crystal  space group  theory  result
H2Rb2Se  C2/c, No. 15  r²SCAN  cell volume V (20 atoms) 521.2 Å³
LaNTh  P4/nmm, No. 129  r²SCAN+rVV10  cell volume V 139.9 Å³; number of atoms in the cell 6
Ag2S3Si  P21/c, No. 14  r²SCAN  cell volume V (Z = 4) 514.4 Å³
AsSbSrZn  P4/nmm, No. 129  r²SCAN  cell volume V 202.5 Å³; number of formula units Z 2
NbPb2S2  R3m, No. 160  r²SCAN+rVV10  cell volume V (hexagonal axes) 350.9 Å³; number of formula units Z 3; volume per atom 23.39 Å³
O6PtSrW  P312, No. 149  HSE  cell volume V (9 atoms) 126.7 Å³; volume per atom 14.08 Å³
Fe5Li4O20Rb10  Cmc21, No. 36  r²SCAN+U  cell volume V (Z = 4) 2636 Å³; volume per atom 16.90 Å³
AlO6TaTi  P42nm, No. 102  BEEF-vdW  cell volume V 191.3 Å³; number of atoms in the cell 18
3C-SiC  F-43m  SCAN  cell volume V (8 atoms) 82.44 Å³; volume per atom 10.31 Å³
HZO  P-4m2, No. 115  WC  cell volume V (6 atoms) 66.22 Å³; volume per atom 11.04 Å³
ZrSe2  P42/nmc  r²SCAN+D3(BJ)  cell volume V (6 atoms) 142.4 Å³
HfSc3Y  Pmma, No. 51  r²SCAN  cell volume V 252.5 Å³; number of atoms in the cell 10; volume per atom 25.25 Å³
Li3CeZr2S6  C2/m  r²SCAN  cell volume V (Z = 2) 459.4 Å³
As2PSc6Se3  C2/m, No. 12  r²SCAN  cell volume V 481.6 Å³; number of atoms in the cell 24
AgCsH4N2  Pm, No. 6  GGA-PBEsol  cell volume V 107.6 Å³; number of atoms in the cell 8
Sc2TeSe  P-6m2  r²SCAN  cell volume V 92.29 Å³; number of atoms in the cell 4
Cu2SnTe3  Imm2, No. 44  DFT-LDA  cell volume V 330.3 Å³; number of formula units Z 2
CdSe2Zn  R3m, No. 160  rev-vdW-DF2  cell volume V (hexagonal axes) 318.3 Å³; number of formula units Z 3
BiCl2O2Sc  P4mm, No. 99  r²SCAN+rVV10  cell volume V (6 atoms) 103.1 Å³
Ca5Pt2  C2/c, No. 15  r²SCAN  cell volume V (Z = 4) 812.8 Å³
F6Fe2V  P42/mnm, No. 136  r²SCAN+rVV10  cell volume V 215.5 Å³; number of formula units Z 2; volume per atom 11.97 Å³
KMgRbSe2SiTe2  Cmm2, No. 35  r²SCAN+rVV10  cell volume V (Z = 4) 968.3 Å³; volume per atom 30.26 Å³
Si3Sr3Y2  P4/mbm, No. 127  r²SCAN  cell volume V (Z = 4) 935.4 Å³
Cd5Hg2Te7  R3m, No. 160  PET-MAD-S 1.6 (machine-learned potential)  cell volume V (hexagonal axes) 1482 Å³; number of formula units Z 3; volume per atom 35.28 Å³
bismuth telluride  R-3m, No. 166  DFT-LDA  cell volume V (hexagonal axes, 15 atoms) 492.1 Å³; volume per atom 32.81 Å³
LiCaAlF6  P-31c  SevenNet-l3i5 (machine-learned potential)  cell volume V (18 atoms) 218.1 Å³
Cl6Pb2Tl  P42/mnm, No. 136  r²SCAN+rVV10  cell volume V 578.0 Å³; number of formula units Z 2; volume per atom 32.11 Å³
Pt3Au  Pm-3m  EAM (force field)  cell volume V (4 atoms) 62.02 Å³; volume per atom 15.51 Å³
L12 Fe3Ge  -  DFT-LDA  cell volume V 44.37 Å³; number of atoms in the cell 4
Cu2GeSe4Tl2  Fmm2, No. 42  r²SCAN+rVV10  cell volume V (Z = 4) 841.7 Å³
Ag32Se31TeZr8  Cm, No. 8  HSEsol  cell volume V 3656 Å³; number of formula units Z 2
CdS2Te2Zn3  R3m, No. 160  PET-OMAD-S+D3(BJ) (machine-learned potential)  cell volume V (hexagonal axes) 572.8 Å³; number of atoms in the cell 24